DFT results

r2SCAN gives Sr2BN2F (space group Pnma) an isotropic average of the static dielectric tensor of 9.8, a mean polar optical phonon energy of 49 meV and a mean energy of the phonon modes ⟨E<sub>ph</sub>⟩ of 47 meV.